At the PBEsol level, SnPtMgLi [F-43m] shows an elastic constant C44 of 76.35 GPa, a Poisson's ratio (Hill average) of 0.298, a longitudinal speed of sound in a polycrystal of 4.275 km/s, a transverse speed of sound in a polycrystal of 2.293 km/s and an elastic Debye temperature of 299.5 K.
According to r2SCAN+U, ReCrNa2O6 [P2_1/c] has a calculated band gap of 0.84 eV.
According to r²SCAN, RhLa [Fm-3m] has a calculated band gap of 0.00 eV.
At the PET-OMat-S+D3(BJ) (machine-learned potential) level, an ultrathin sheet of PtO2 [P6_3mc] (1L) shows a cleavage energy of 0.45 J/m2.
At the r2SCAN+rVV10 level, Ta2Si2CN4 [P-6m2] shows an energy of formation of -1.00 eV/atom.
According to HSE06, Ta2Sr2Ba4O11 [Cm] has a calculated least direct gap of 4.70 eV, a density of 6.41 g/cm³ and an energy above competing phases of 15 meV/atom.
According to PET-MAD-S 1.6 (machine-learned potential), HfN [P63/mmc] has a lowest optical phonon at the zone centre (negative if imaginary) of 132.5 cm⁻¹.
According to HSE06, AgNaK2Te2 [P-4m2] has a calculated band gap of 2.07 eV.
At the r2SCAN+rVV10 level, Zn2BO4H [P2_1] shows a volume of 11.2 Å³/atom.
According to PET-OMat-S (machine-learned potential), PtRuZrSi2 [I-4m2] has an energy of formation of -0.86 eV/atom.
At the vdW-DF-cx level, B2 AuMg shows a density of states within about 0.2 eV of the Fermi level of 0.273 states/eV per atom, a mean Fermi velocity of 13.06 10⁵ m/s, a Drude plasma energy (mean over directions) of 8.793 eV and a resistivity times mean free path, ρλ (mean over directions) of 8.800 10⁻¹⁶ Ω m².
At the PBEsol, harmonic level, YGeB [I4_1md] (element: Ge) shows a lowest optical phonon at Γ (negative if imaginary) by PBEsol of 128 cm⁻¹, a highest phonon at Γ without the LO shift by PBEsol of 595 cm⁻¹, a lowest phonon among the waves that double the cell (negative if imaginary) by PBEsol of 77 cm⁻¹, a most imaginary phonon (negative, or 0 if there is none) by PBEsol of 0 cm⁻¹, a top of the phonon spectrum by PBEsol of 595 cm⁻¹ and a mean phonon frequency by PBEsol of 274 cm⁻¹.